Na₂WF₆ in P4₂/mnm, no. 136 was studied in r²SCAN+U, where its energy above hull equals 0.0 meV/atom and its density equals 4.49 g/cm³.

An indium-for-cadmium substitution in Ag₂CdSnS₄ in I4̄2m, no. 121 (in the growth that favours it most) was studied in r²SCAN+rVV10 with HSE06 band edges, where its formation energy with Fermi level at valence band top (charge +1) equals -0.34 eV and its formation energy with Fermi level at valence band top (charge 0) equals 0.95 eV.